compound, space group, case, functional, remark, result
SnGe5, Imm2, +4.5% biaxial strain parallel to (010), r2SCAN meta-GGA, -, lattice parameter along the a axis 4.302 Å; lattice parameter b 12.15 Å; c 6.097 Å; crystal density 5.022 g/cc; average nearest-neighbor distance ⟨d_NN⟩ 2.527 Å; shortest Ge–neighbor distance in the first coordination shell 2.492 Å
(Ga0.625Al0.375)2O3, C2/m, disordered solid solution, HSE06 hybrid DFT, -, calculated E_gap 4.89 eV
Ag2ZnSnTeS3, Cm, -, r2SCAN+rVV10, -, shear modulus 16.1 GPa; elastic modulus 44.2 GPa; Poisson ratio 0.37; crystal density 5.30 g/cc; K 57.7 GPa; universal elastic anisotropy index 1.3
AgZn2AlS4, Pmn21, -, HSE06+D3, -, atomic volume 19.9 Å^3/atom
Zr5Ga2Sb, I4/mcm, -, r2SCAN meta-GGA, -, electric field gradient V_zz at Ga -4.82 ×10²¹ V/m²; asymmetry parameter of the electric field gradient at Ga 0.86; magnitude of the Ga quadrupole coupling constant 19.9 MHz; position of the highest-frequency peak in the gallium NQR spectrum 11.1 MHz; electric field gradient V_zz at Sb 2.92 ×10²¹ V/m²; asymmetry parameter of the electric field gradient at Sb 0.00
PrAgSb2, P4/nmm, -, r2SCAN meta-GGA, -, energy below which phonons contribute half of the electrical resistivity at 77 K 11 meV
HfTiNi4Al2, P-6m2, -, r2SCAN meta-GGA, -, aluminum 3p occupation number per atom 2.6; normalized first moment of the occupied Al 3p projected density of states about E_F -3.12 eV
Hg2UCl5, I4/mmm, -, r2SCAN+rVV10, -, σ_abs/V for a small spherical nanoparticle in water at λ = 400–700 nm 23 μm²/μm³; σ_abs/V for a small spherical nanoparticle in water at λ = 700–1350 nm 1.6 μm²/μm³
ZrPd4Sb, Cmmm, -, r2SCAN meta-GGA, -, σ_abs/V for a small spherical nanoparticle in water at λ = 400–700 nm 12 μm²/μm³; σ_abs/V for a small spherical nanoparticle in water at λ = 700–1350 nm 5.2 μm²/μm³
Rh3Ir2Pd, P4/mmm, -, r2SCAN meta-GGA, "metallic, and in good metals electrons carry most of the heat", B/G 1.87; v_l 5.58 km/s; transverse speed of sound 3.12 km/s; mean sound speed 3.47 km/s; Debye temperature θ_D 428 K; minimum lattice thermal conductivity 1.1 W/(m·K)
HfZr3Mo2Si4, Amm2, -, HSE06 hybrid DFT, -, D(E) averaged from about 0.2 eV below to about 0.2 eV above E_F 0.264 states/eV per atom
MgCd6Se6Te, R3m, -, PET-OMat-S+D3(BJ) (machine-learned potential), -, G_VRH 13.32 GPa; Hill-averaged Young's modulus 36.56 GPa; stiffness matrix element C11 69.62 GPa; stiffness matrix element C12 38.48 GPa; stiffness matrix element C13 34.40 GPa; stiffness matrix element C33 74.80 GPa